In2ZnLaAg in I4mm
functional: HSE06
conventional cell volume: 237.9 Å³
number of atoms in the cell: 10

Na in Fm-3m
functional: r2SCAN+SOC
unit-cell volume: 150.8 Å³
number of atoms in the cell: 4

Ga2AlP3 in I-4m2
functional: PBEsol
volume of the unit cell (Z = 2): 242.8 Å³
volume per atom: 20.24 Å³

palmierite-type V2Sr3O8
functional: r2SCAN
unit cell volume (hexagonal axes): 548.3 Å³
number of atoms in the cell: 39
volume per atom: 14.06 Å³

NaMoF6 in Fm-3m
functional: CHGNet 0.3.0 (machine-learned potential)
volume of the unit cell (Z = 4): 590.1 Å³
volume per atom: 18.44 Å³

Sn2CsI4Br in I4/mcm
functional: r2SCAN+rVV10
volume of the unit cell (Z = 4): 1235 Å³

Al2Au2S3Se in C2
functional: r2SCAN
unit cell volume: 350.1 Å³
number of formula units Z: 2

InCuAgPd3 in P3m1
functional: LDA
unit cell volume: 88.48 Å³
number of atoms in the cell: 6
volume per atom: 14.75 Å³

Pb2SiSe4 in P21/c
functional: r2SCAN
unit cell volume: 836.6 Å³
number of formula units Z: 4

Ga7As6P in I-4m2
functional: GFN1-xTB (tight binding)
unit cell volume (Z = 2): 666.5 Å³

Mo2NbTaC2 in P3m1
functional: PBEsol
unit-cell volume: 77.78 Å³
number of formula units Z: 1

zinc-blende ZnO
functional: PET-OMat-S (machine-learned potential)
cell volume (Z = 4): 99.16 Å³
volume per atom: 12.40 Å³